{"formula": "NiPd", "sg": "Pm-3m", "xc": "r2SCAN", "remark": "another spin order may be lower", "net magnetic moment [μB per formula unit]": 1.13}
{"formula": "HgHf2TiS6", "sg": "R-3", "xc": "r²SCAN+rVV10", "total spin moment per formula unit [μB]": 0.00}
{"formula": "ZnPt2Te2", "sg": "R-3m", "xc": "r²SCAN+D4", "magnetic moment [μB/formula unit]": 0.00}
{"formula": "BaSrCa2Rh", "sg": "P4/mmm", "xc": "r2SCAN", "net moment [μB/formula unit]": 0.46}